Calculated properties

Crystal & Symmetry & Case & Theory & Result & measured \\
\hline
Na₂UF₆ & P3̄ & - & r²SCAN+U & Na RMS displacement per axis at 0 K 0.073 Å; U RMS displacement per axis at 0 K 0.028 Å; F RMS displacement per axis at 0 K 0.064 Å & - \\
MnNi₅Rh₄ & C2/m & - & r²SCAN & Mn magnetic moment 3.66 μ_B & - \\
YbTe & Fm3̄m & on the r2SCAN+rVV10 structure & HLE17 & theoretical direct band gap 1.63 eV & - \\
Sr2Ca2Ga3 & C2/m & - & r²SCAN & partial DOS of Sr 4d states at EF per eV and Sr atom 0.60; partial DOS of Ca 3d states at EF per eV and Ca atom 0.32; partial DOS of Ga 4s states at EF per eV and Ga atom 0.035; partial DOS of Ga 4p states at EF per eV and Ga atom 0.60 & - \\
K₃Cu₃As₂ & R3̄m & - & r²SCAN & rms thermal displacement of K atoms parallel to c at 298 K 0.170 Å; u_rms of K perpendicular to c at 298 K 0.161 Å; rms thermal displacement of Cu atoms parallel to c at 298 K 0.136 Å; u_rms of Cu perpendicular to c at 298 K 0.160 Å; rms thermal displacement of As atoms parallel to c at 298 K 0.121 Å; u_rms of As perpendicular to c at 298 K 0.138 Å & - \\
Zr₆Rh₁₆Si₇ & Fm3̄m & - & r²SCAN & CIELAB lightness L* 80; colour parameter a* -3; b* 0.00; C* (CIELAB color) 3 & - \\
Bi₂MgO₅ & Pbca & - & r²SCAN & energy offset between the first and second valence bands 0.00 eV & - \\
Ni₂Pt₅Cu₂ & C2/m & - & r²SCAN & unscreened plasma frequency 4.14 eV; RMS Fermi velocity 2.95 ×10⁵ m/s; resistivity–mean free path product (ρλ) 10.5 ×10⁻¹⁶ Ω m²; lowest plasma frequency ωp 3.81 eV; largest principal plasma frequency 4.70 eV; resistivity scaling figure of merit ρλ for the best axis 8.83 ×10⁻¹⁶ Ω m² & - \\
CaLa₂YS₄ & P2/m & - & r²SCAN & Ca-site Vzz 0.27 ×10²¹ V/m²; EFG asymmetry (Ca) 0.17; magnitude of CQ(Ca) 0.267 MHz; max. NQR freq. (Ca) 0.057 MHz; Y-site Vzz 0.62 ×10²¹ V/m²; EFG asymmetry (Y) 0.62 & - \\
Mn₂Co₃Ge & R3̄m & - & r²SCAN & G-modulus 76 GPa; Young modulus 194 GPa & - \\
Be in Cu & - & - & r²SCAN & concentration derivative of the stacking fault energy -2.20 mJ/m² per at.%; solute-free stacking fault energy 51.1 mJ/m²; change in crystal volume due to one solute atom -2.80 Å^3 & - \\
Ce₃Cr₂N₆ & I4/mmm & - & r²SCAN & nitrogen 2p occupation number per atom 3.9; occupied N 2p band center relative to the Fermi level -3.64 eV & - \\
Th4Ir7Cu & R-3m & - & r²SCAN & theoretical density 17.41 g/cm3; formation energy with respect to competing phases 23 meV atom⁻¹; cohesive energy 7.27 eV per atom; DOS at the Fermi level 0.74 per eV per atom & - \\
CaMn2Ge2 & I4/mmm & - & r²SCAN & formation enthalpy -0.5 eV per atom & - \\
VCrCo₂ & P4/mmm & - & r²SCAN & Curie temperature TC 838 K; mean-field transition temperature TMF 1070 K; Curie–Weiss temperature 1070 K; magnon bandwidth 478 meV & - \\
ScZr₂Rh & I4/mmm & - & r²SCAN & energy width ΔE of the hyperbolic window 0.00 eV; mean imaginary dielectric constant ε₂ due to interband transitions at wavelengths of 800 to 2500 nm 41 & - \\
Tl2TcI4Cl2 & C2/m & - & r²SCAN+rVV10 shifted to the HSE06 gap & refractive index n (λ → ∞) 2.53; electronic contribution to the dielectric constant 6.42; index of refraction at 589 nm 3.18; birefringence in the long-wavelength limit 0.179; optical birefringence at 589 nm 0.673; direct absorption edge (α = 1 μm⁻¹) 2.03 eV & - \\
Zn₂SiO₄-II & - & - & HSE06 & theoretical direct band gap 4.81 eV & Zn2SiO4 (willemite, R-3): band gap 5.4 eV \\
C₁₁H₁₈INO & P1̄ & - & r²SCAN+rVV10 & H–O nearest-neighbor distance 0.98 Å; H–N nearest-neighbor distance 1.04 Å; C–H nearest-neighbor distance 1.08 Å; C–C nearest-neighbor distance 1.39 Å; H–I nearest-neighbor distance 2.56 Å & - \\
Ca2Ni16In & R3m & - & r²SCAN & partial DOS of Ca 3d states at EF per eV and Ca atom 0.13; partial DOS of Ni 3d states at EF per eV and Ni atom 1.14; partial DOS of In 5s states at EF per eV and In atom 0.10; partial DOS of In 5p states at EF per eV and In atom 0.21 & - \\
ZnAlSbTe & R3m & - & r²SCAN+rVV10 & lattice thermal conductivity along the a axis at 300 K from the Boltzmann transport equation with r2SCAN 16.90 W m⁻¹ K⁻¹; lattice thermal conductivity along the b axis at 300 K (BTE, r2SCAN) 16.90 W m⁻¹ K⁻¹; κph ∥ c (300 K, BTE, r2SCAN) 15.71 W m⁻¹ K⁻¹; mean free path above which phonons carry half of the heat at 300 K (Boltzmann transport, r²SCAN) 100.5 nm; isotopically pure average lattice thermal conductivity at 300 K (r2SCAN, BTE) 17.10 W m⁻¹ K⁻¹; four-phonon contribution to the total scattering rate of heat-carrying phonons at 300 K (BTE, r2SCAN) 15.8 % & - \\
K₃P₆N₁₁ & P4₁32 & S on the N site (S_N), site 12d at 0.12 0.2 0.45 & r²SCAN with HSE06 band edges & ε(+/−) − Ev 3.50 eV; Ec − ε(+/−) 1.90 eV; ε(−/3−) − Ev 4.39 eV; Ec − ε(−/3−) 1.00 eV & - \\
Y₄SiGeS₂ & I4̄m2 & (100) slab, 14.1 Å film & HSE03 & average DOS within approximately ±0.2 eV of the Fermi level 0.158 states/eV per atom & - \\
Cu₂ZnSiSSe₃ & Cm & +1.6% biaxial strain in the (001) plane & GGA-PBEsol & lowest ω_opt(Γ) (< 0 if imaginary) 63.77 cm^-1 & - \\